Within r2SCAN+rVV10, PuRaS₃ [Pnma] is found to have a theoretical band gap of 0.62 eV.